crystal; space group; method; result
Cu1 Fe2 Ni1; Cm; PBEsol; "volume of the unit cell 88.52 Å³; number of formula units Z 2"
C32H28Br2CuN4; P-1; r2SCAN+rVV10; "cell volume (67 atoms) 659.3 Å³; volume per atom 9.840 Å³"
Al2 Co1 Rh1; Fm-3m; SevenNet-l3i5 (machine-learned potential); "unit-cell volume 203.6 Å³; number of atoms in the cell 16"
O4 Sn3 Sr1; Cm; r2SCAN+rVV10; "unit-cell volume (Z = 2) 278.9 Å³; volume per atom 17.43 Å³"
Al1 Ga3 N6 Sc2; P3m1; PBEsol; "volume of the conventional unit cell 118.1 Å³; number of atoms in the cell 12"
arsenic; Pm-3m; HSE06+D3(BJ); "unit cell volume 18.52 Å³; number of atoms in the cell 1; volume per atom 18.52 Å³"
Au1 Ni4; Immm; PBEsol; unit-cell volume (10 atoms) 117.7 Å³
tetragonal zircon BiVO4; I41/amd; AM05; unit-cell volume (24 atoms) 352.7 Å³
Ge5 Si1; I-4m2; PET-MAD-S 1.6 (machine-learned potential); cell volume (Z = 2) 268.9 Å³
barium orthosilicate; I4/mmm; HSE06; "cell volume V (Z = 2) 194.4 Å³; volume per atom 13.89 Å³"
Co2MgSi; Immm; LDA; unit cell volume (Z = 2) 87.31 Å³
Au1 Rh1 S2; P2/c; vdW-DF3-opt1; "cell volume V 146.5 Å³; number of formula units Z 2; volume per atom 18.32 Å³"
Cu2ZrO3; Pnna; r2SCAN; unit cell volume (24 atoms) 287.8 Å³
beryllium; P63/mmc; revPBE+D3; "volume of the conventional unit cell 14.20 Å³; number of atoms in the cell 2"
LiOH·3H2O; Cm; r2SCAN+rVV10; "conventional cell volume 190.8 Å³; number of atoms in the cell 24; volume per atom 7.950 Å³"
TiVO4; C2/m; r2SCAN+U; volume of the unit cell (Z = 4) 281.8 Å³